First-principles data

| compound | space group | system | theory | result |
|---|---|---|---|---|
| rhombohedral LaNiCuAl | R3m | - | r²SCAN | EFG tensor eigenvalue V$_{zz}$ for La -8.68 ×10²¹ V/m²; asymmetry parameter of the electric field gradient at La 0.00; abs(C$_{Q}$) for La 43.2 MHz; maximum lanthanum nuclear quadrupole resonance (NQR) frequency 9.26 MHz; EFG tensor eigenvalue V$_{zz}$ for Ni 7.35 ×10²¹ V/m²; asymmetry parameter of the electric field gradient at Ni 0.00 |
| Mn2NiSi | I-4m2 | - | r²SCAN | resistivity × MFP, worst axis 22.0 ×10⁻¹⁶ Ω m²; transport spin polarization P$_{t}$ 18 % |
| orthorhombic Sc$_{3}$Ag | Immm | - | r²SCAN | C$_{abs}$/V of a small sphere in water (400–700 nm) 24 μm²/μm³; C$_{abs}$/V of a small sphere in water (700–1350 nm) 7.3 μm²/μm³ |
| monoclinic Sr$_{6}$NiRu$_{2}$O$_{12}$ | C2/m | at 600 K | r²SCAN+U | median heat-carrier MFP 13 nm; thermal-conductivity-weighted median phonon group velocity 3.2 km/s; median lifetime of the phonons responsible for heat conduction 4.1 ps |
| tetragonal Ba$_{2}$Ca$_{4}$Bi$_{3}$F$_{2}$ | I4/mmm | - | r²SCAN+rVV10 | electron occupation of the 2p subshell per fluorine atom 5.8; E$_{F}$-referenced center of mass of the occupied F 2p partial DOS -8.41 eV |
| gallium(III) antimonide | - | hydrogen diffusing interstitially, charge state +1 | r²SCAN | ΔE$_{m}$ for 3D migration 0.55 eV |
| orthorhombic Ca$_{3}$Rh$_{8}$B$_{6}$ | Fmmm | - | r²SCAN | intrinsic resistivity at 300 K 26 uOhm cm |
| monoclinic (NH$_{4}$)$_{2}$Cu$_{3}$(PO$_{3}$F)$_{4}$ | P2$_{1}$/c | - | r²SCAN+rVV10 shifted to the HSE06 gap | static refractive index n(0) 1.60; ε$_{∞}$ 2.57; index of refraction n for 589 nm light 1.62; Δn (long-wavelength limit) 0.056; birefringence (λ = 589 nm) 0.064; ν$_{d}$ 37 |
| TaN (10-10) (P-62m)/orthorhombic SrNbO$_{3}$ (100) | - | - | r²SCAN+rVV10 | work of separation 2.71 J m-2; minimum interfacial distance 2.04 Å; work function difference (TaN minus SrNbO$_{3}$) 2.51 eV |
| moissanite-6H (carborundum) | - | $\mathrm{C_{i}}$ | r²SCAN with HSE06 band edges | ZPL energy for electron capture by the +2 charge state 1.76 eV; relaxation energy for electron capture in charge state +2 0.43 eV; avg. phonon energy (e⁻ capture at q = +2) 107 meV; lower bound on the Huang–Rhys factor S for electron capture in charge state +2 4.1; classical activation energy for non-radiative electron capture by a centre of charge +2 1.01 eV; peak emission energy E$_{em}$ for electron capture at charge +2 (if radiative) 1.33 eV |
| monoclinic ScIrO$_{4}$ | P2$_{1}$/c | - | HSE06 | electron effective mass 3.30 m_e |
| monoclinic Ca$_{2}$TaN$_{3}$ | C2/c | - | PBEsol | atomic volume 15 Å³/atom |
| orthorhombic ordered Sn$_{0.75}$Ge$_{0.25}$O$_{2}$ | Immm | - | r²SCAN | per-axis rms displacement of Sn atoms from equilibrium at 298 K 0.054 Å; per-axis rms displacement of Ge atoms from equilibrium at 298 K 0.056 Å; per-axis rms displacement of O atoms from equilibrium at 298 K 0.072 Å |
| Sr3Au2Ge4 | C2/m | - | r²SCAN | DOS at E$_{F}$ 0.37 per eV per atom |
| orthorhombic Mn$_{3}$FeN | Cmmm | - | r²SCAN | EFG tensor eigenvalue V$_{zz}$ for Fe -3.00 ×10²¹ V/m²; asymmetry parameter of the electric field gradient at Fe 0.36; EFG tensor eigenvalue V$_{zz}$ for N -0.55 ×10²¹ V/m²; asymmetry parameter of the electric field gradient at N 0.05; abs(C$_{Q}$) for N 0.270 MHz; maximum nitrogen nuclear quadrupole resonance (NQR) frequency 0.206 MHz |
| orthorhombic C$_{10}$H$_{10}$Cl$_{6}$N$_{2}$Os | Ibam | - | r²SCAN+rVV10 | NN N–H separation 1.03 Å; NN H–C separation 1.08 Å; C–C nearest-neighbor distance 1.38 Å; NN Os–Cl separation 2.31 Å |
| rhombohedral Sc$_{4}$IrZn$_{2}$Al | R-3m | - | r²SCAN | calculated energy gap including spin-orbit interaction 0.00 eV |
| tetragonal La$_{2}$Rh$_{3}$AgGe$_{4}$ | P-4m2 | - | r²SCAN | ε$_{2}$^inter(3 eV) 8.6; ε$_{2}$^inter(5 eV) 7.4 |
| trigonal MgGaAlF$_{6}$ | P312 | - | r²SCAN | in-plane electron effective mass m*$_{ab}$ 1.0 m_e; electron m* (∥ c) 1.4 m_e |
| monoclinic Ce$_{3}$Al | P2$_{1}$/m | - | r²SCAN | net magnetic moment μ 0.7 μB/atom |
| calcite calcium carbonate | R-3c | p-type carriers | r²SCAN + spin-orbit coupling | highest power factor normalised by the relaxation time at room temperature 24 ×10¹⁰ W/(m K² s); highest power factor normalised by the relaxation time at 600 K 33 ×10¹⁰ W/(m K² s); highest power factor normalised by the relaxation time at 900 K 32 ×10¹⁰ W/(m K² s) |
| rhombohedral RbTlAg$_{2}$Cl$_{6}$ | R3 | - | r²SCAN+rVV10 | hole effective mass in the ab plane 2.5 m_e; hole eff. mass (c direction) 1.5 m_e |
| tetragonal BaCu$_{2}$O$_{4}$ | P4/mnc | no spin | r²SCAN | atomic volume 16 Å³/atom |
| Ni2AuInSb | P3m1 | neutral Au vacancy, 45-atom cell | r²SCAN | average outward movement of the atoms coordinating the defect site -0.097 Å; largest host-atom relaxation distance 0.289 Å |
| Na2Ni2RuO6 | C2/m | - | r²SCAN | magnetic Curie temperature 105 K; molecular-field ordering temperature 235 K |
| tetragonal Fe$_{2}$CuGa | I4/mmm | - | r²SCAN | R at λ = 450 nm 50 %; R at λ = 550 nm 56 %; R at λ = 633 nm 60 %; R at λ = 650 nm 61 % |
| tetragonal V$_{2}$In | I4/mmm | -1.5% uniaxial strain along [001] | PBEsol | density of states within about 0.2 eV of the Fermi energy 0.720 states/eV per atom; mean Fermi velocity ⟨v$_{F}$⟩ 3.379 10⁵ m/s; polarization-averaged intraband plasma energy 4.054 eV; basal-plane Drude plasma energy ħω_p 4.737 eV; c-axis Drude plasma frequency 2.106 eV; direction-averaged ρλ 11.94 10⁻¹⁶ Ω m² |
| MgLi2SiTe4 | I-42m | - | HSE06 | calculated density 3.969 g/cm³; mean NN distance 2.610 Å; unit-cell edge length a 6.188 Å; cell parameter along the c axis 12.60 Å; Li-site bond length averaged over the 4 nearest neighbours 2.726 Å |
| monoclinic K$_{2}$BaSnSeS$_{3}$ | Cc | - | r²SCAN | net magnetic moment μ 0.0 μB/atom |
| trigonal La$_{6}$Co$_{2}$Pt | P-31m | - | r²SCAN+rVV10 | exfoliation energy 53.5 meV/Å^2; per-atom exfoliation energy 259 meV/atom; exfoliation energy from a more stable stacking 59.7 meV/Å^2; single-layer electronic density of states at the Fermi energy 0.83 per eV per atom; monolayer WF 2.73 eV |
| orthorhombic CuMnVS$_{4}$ | Imma | - | r²SCAN | calculated band gap E$_{g}$ 0.0 eV |
| hexagonal LiBaAs | P-6m2 | p-type carriers | HSE06 + spin-orbit coupling | highest power factor normalised by the relaxation time at room temperature 7.5 ×10¹⁰ W/(m K² s); highest power factor normalised by the relaxation time at 600 K 22 ×10¹⁰ W/(m K² s); highest power factor normalised by the relaxation time at 900 K 39 ×10¹⁰ W/(m K² s) |